Within rev-vdW-DF2, CuGeSb2S5 (space group P3m1) is found to have a volume of the unit cell of 186.2 Å³ and a number of atoms in the cell of 9.

Within HSE, Ba2Sb (space group I4/mmm) is found to have a unit cell volume of 523.2 Å³ and a number of atoms in the cell of 12.

Within GGA-PBEsol, zinc-blende BP (space group F-43m) is found to have a unit-cell volume (8 atoms) of 92.37 Å³ and a volume per atom of 11.55 Å³.

Ir4CuNi3 (space group Fmm2) was studied in BEEF-vdW, where its cell volume (32 atoms) equals 421.6 Å³ and its volume per atom equals 13.18 Å³.